{"formula": "NaGeI3", "sg": "P21/m", "xc": "r²SCAN+rVV10", "unsigned quadrupole coupling constant (QCC) of Ge [MHz]": 5.17, "highest Ge NQR frequency [MHz]": 0.854}
{"formula": "La4N2S", "sg": "C2/m", "xc": "DFT (r2SCAN)", "unsigned quadrupole coupling constant (QCC) of S [MHz]": 1.99, "highest S NQR frequency [MHz]": 1.03}
{"formula": "NiHI3", "sg": "P-1", "xc": "r²SCAN+U+rVV10", "unsigned quadrupole coupling constant (QCC) of H [MHz]": 0.074, "highest H NQR frequency [MHz]": 0.056}
{"formula": "Nb2NiCu", "sg": "P4/mmm", "xc": "DFT (r2SCAN)", "unsigned quadrupole coupling constant (QCC) of Ni [MHz]": 7.41, "highest Ni NQR frequency [MHz]": 3.70, "principal EFG component Vzz at the Cu site [×10²¹ V/m²]": -1.75, "quadrupole asymmetry parameter for copper": 0.00, "unsigned quadrupole coupling constant (QCC) of Cu [MHz]": 9.33, "highest Cu NQR frequency [MHz]": 4.67}